## Br4Cl4HfZr [P2]
PBE+D3(BJ) results
unit-cell volume: 300.5 Å³
number of formula units Z: 1

## intermetallic V3Co [Pm-3n]
LAK results
unit-cell volume (Z = 2): 102.8 Å³

## BaCaS2O8 [R-3]
SCAN+rVV10 results
unit-cell volume (hexagonal axes, 36 atoms): 488.3 Å³

## intermetallic FePd4Pt4 [C2/m]
MACE-MPA-0 (machine-learned potential) results
unit-cell volume (Z = 2): 272.8 Å³

## lead germanide (PbGe7) [P3m1]
GFN1-xTB (tight binding) results
unit-cell volume (8 atoms): 209.5 Å³

## Zn5SeTe4 [R3m]
LDA results
unit-cell volume (hexagonal axes): 776.5 Å³
number of atoms in the cell: 30

## CuTiTaO5 [Pnma]
r2SCAN results
unit-cell volume (Z = 4): 458.2 Å³

## intermetallic Ta5Mo [Cmmm]
PBEsol results
unit-cell volume: 206.2 Å³
number of atoms in the cell: 12

## intermetallic Ta2NbWAg2 [Cmmm]
r2SCAN+SOC results
unit-cell volume: 210.4 Å³
number of atoms in the cell: 12

## intermetallic HfFe4Ag [F-43m]
LDA results
unit-cell volume: 299.7 Å³
number of atoms in the cell: 24

## strontium tantalum oxide (Sr4Ta3O10) [I4/mmm]
r2SCAN+rVV10 results
unit-cell volume (34 atoms): 462.1 Å³

## calcium bismuth fluoride (CaBiF7) [P21212]
r2SCAN results
unit-cell volume (Z = 2): 269.5 Å³

## LiTaS2 [R3m]
HSE06+D3 results
unit-cell volume (hexagonal axes): 174.6 Å³
number of formula units Z: 3
volume per atom: 14.55 Å³

## Nb4CoPt3Al4 [Pm]
MACE-MPA-0 (machine-learned potential) results
unit-cell volume (12 atoms): 188.9 Å³
volume per atom: 15.74 Å³

## Dy2S3 [Pnma]
LDA results
unit-cell volume: 401.4 Å³
number of atoms in the cell: 20
volume per atom: 20.07 Å³

## radium silver tin sulfide (RaAg2SnS4) [I222]
PBEsol results
unit-cell volume: 403.2 Å³
number of atoms in the cell: 16
volume per atom: 25.20 Å³

## tantalum titanium selenide (TaTiSe4) [P-3m1]
r2SCAN+D3(BJ) results
unit-cell volume: 131.2 Å³
number of formula units Z: 1

## scheelite-type BaWO4 [I41/a]
PET-OMat-S (machine-learned potential) results
unit-cell volume (24 atoms): 424.3 Å³
volume per atom: 17.68 Å³

## sodium bismuth zirconium oxide (NaBiZr2O6) [P4mm]
PBE results
unit-cell volume (Z = 1): 147.2 Å³
volume per atom: 14.72 Å³

## hafnium titanium nitride (Hf2TiN) [P63/mmc]
r2SCAN+rVV10 results
unit-cell volume (Z = 2): 128.2 Å³

## Cs2CdHgSb2 [P-6m2]
SCAN results
unit-cell volume: 240.4 Å³
number of atoms in the cell: 6

## Hg2Zn3Se3Te2 [R3m]
Stillinger-Weber (force field) results
unit-cell volume (hexagonal axes): 804.8 Å³
number of formula units Z: 3

## Sb2S2Se [R-3m]
rev-vdW-DF2 results
unit-cell volume (hexagonal axes): 378.6 Å³
number of atoms in the cell: 15
volume per atom: 25.24 Å³

## Chevrel-phase LaMo6Se8
r2SCAN results
unit-cell volume (hexagonal axes): 958.5 Å³
number of atoms in the cell: 45

## aluminum tin oxide (AlSnO3) [P-31m]
r2SCAN results
unit-cell volume (Z = 2): 138.1 Å³
volume per atom: 13.81 Å³

## cadmium zinc telluride (CdZn2Te3) [P3m1]
PBE results
unit-cell volume (Z = 1): 190.0 Å³
volume per atom: 31.67 Å³

## Pb3ZrTi2O9 [Pmm2]
PBEsol results
unit-cell volume: 199.6 Å³
number of atoms in the cell: 15

## intermetallic LiTiPtTl [F-43m]
PBEsol results
unit-cell volume: 255.7 Å³
number of atoms in the cell: 16
volume per atom: 15.98 Å³

## silver gallium chloride (Ag2GaCl6) [C2/c]
r2SCAN+rVV10 results
unit-cell volume (Z = 4): 856.8 Å³

## yttrium copper titanium oxide (Y2CuTiO6) [P-6m2]
r2SCAN+U results
unit-cell volume: 126.4 Å³
number of atoms in the cell: 10

## AsIn2N [P3m1]
PET-OMAD-S (machine-learned potential) results
unit-cell volume (4 atoms): 85.48 Å³

## CN2Ta3Ti3 [P3m1]
r2SCAN results
unit-cell volume: 117.0 Å³
number of formula units Z: 1
volume per atom: 12.99 Å³